Q: What does HSE06 hybrid DFT give for Na3Nd2TbS6 (C2/m) (remark: 4f levels left out)?
A: The calculated band gap is 3.11 eV.

Task: estimate the r2SCAN meta-GGA result for Nb2VSe4 (C2/m).
Answer: elastic modulus c11 147 GPa, elastic modulus c12 40.5 GPa, elastic modulus c13 41.7 GPa, elastic modulus c22 177 GPa, elastic modulus c23 51.9 GPa and elastic modulus c33 182 GPa

Q: What does AM05+SOC give for B2 TiCu (Pm-3m) (on the lattice of TiRu)?
A: The net spin moment is 0.41 μ_B/atom.

Q: What does SCAN0 give for Cs4K2PSb (P-6m2, no. 187) (uniaxial strain ε = +1% along [0001])?
A: The calculated band gap is 1.40 eV.

Q: What does HSE06 hybrid DFT give for Al2AsP (I-42d, no. 122)?
A: The unit-cell parameter a is 5.578 Å, the cell length c is 11.15 Å, the crystal density is 3.061 g cm⁻³, the mean distance to the closest neighbouring atom is 2.397 Å and the minimum nearest-neighbour distance is 2.378 Å.

Task: estimate the r²SCAN+U+rVV10 result for Br4GaInMn (P2_1/m, no. 11).
Answer: volume 31.6 Å3/atom

Q: What does r²SCAN with HSE06 band edges give for niobium-site cobalt (CoNb) in LuNbO4 (P2/c, no. 13) (remark: further charges may be stable)?
A: The number of singly occupied orbitals in the +1 charge state is 3, the number of singly occupied orbitals in the 0 charge state is 2, the number of singly occupied orbitals in the -1 charge state is 5, the number of singly occupied orbitals in the -2 charge state is 4 and the number of singly occupied orbitals in the -3 charge state is 3.

Task: estimate the r2SCAN meta-GGA result for Al2Hf2Ni3Pt (P3m1, no. 156).
Answer: E_form -0.82 eV per atom

Q: What does r²SCAN shifted to the HSE06 gap give for Hg3CdF8 (Pm-3m)?
A: The absorption threshold for vertical transitions at α = 10 μm⁻¹ is 4.87 eV, the direct-transition absorption coefficient α(589 nm) is 0.00 per μm and the maximum theoretical PV efficiency for a 0.5-micrometer-thick absorber (direct absorption only) is 0.5 %.

Task: estimate the r2SCAN meta-GGA result for B4IrY (Pbam, no. 55).
Answer: electric field gradient V_zz at Y 1.31 ×10²¹ V/m² and electric field gradient asymmetry η at the yttrium nucleus 0.52

Q: What does r2SCAN meta-GGA give for N2SSe2Y4 (C2/m, no. 12)?
A: The volume is 22.3 Å3/atom.

Q: What does r2SCAN meta-GGA give for CoP2 (Pnnm, no. 58)?
A: The nearest-neighbour P–P distance is 2.22 Å and the shortest Co–P distance is 2.23 Å.

Q: What does r²SCAN+rVV10 with HSE06 band edges give for arsenic-site selenium (SeAs) in As3GeSi2 (C2/m, no. 12) (most favourable growth environment for this defect, position 4i, (x, y, z) = (0.04, 0, 0.33))?
A: The energy of defect formation with the Fermi level at the gap centre is 0.85 eV.

Q: What does G0W0@r²SCAN+U give for MnPS3 (C2/m, no. 12) (after r2SCAN+rVV10 structural relaxation)?
A: The calculated band gap is 3.58 eV.
Measurements on it find a band gap of 3.0 eV (monoclinic).

Task: estimate the r²SCAN+rVV10 result for C10H14B2CdCl4N2O4 (P-1, no. 2).
Answer: ⟨V_Bader⟩(N) 12.7 Å³, ⟨V_Bader⟩(H) 3.9 Å³, ⟨V_Bader⟩(Cd) 15.7 Å³, ⟨V_Bader⟩(B) 2.0 Å³, ⟨V_Bader⟩(C) 10.8 Å³ and ⟨V_Bader⟩(O) 18.2 Å³

Task: estimate the DFT (PBEsol) result for AuBa2N (R-3m, no. 166).
Answer: isotropic shear modulus μ (Hill approximation) 18.64 GPa, Young's modulus E in the Hill approximation 48.82 GPa, elastic stiffness constant C11 61.47 GPa, elastic stiffness constant C12 30.22 GPa and elastic stiffness constant C13 30.49 GPa